Task: estimate the r²SCAN+U shifted to the HSE06 gap result for V$_2$Ti$_3$O$_9$ (C2/c).
Answer: calculated absorption onset relative to the band gap 0.19 eV, direct-transition absorption onset at α = 10 × 10⁴ cm⁻¹ 2.75 eV, α at 589 nm (direct transitions only) 0.00 per μm and limiting efficiency of a 0.5-micrometre-thick solar cell based on the direct absorption spectrum 13.2 %

Task: estimate the r²SCAN shifted to the HSE06 gap result for Au2ScO4 (C2/c).
Answer: calculated absorption onset relative to the band gap 0.14 eV, direct-transition absorption onset at α = 10 × 10⁴ cm⁻¹ 1.97 eV, α at 589 nm (direct transitions only) 44 per μm and limiting efficiency of a 0.5-micrometre-thick solar cell based on the direct absorption spectrum 22.3 %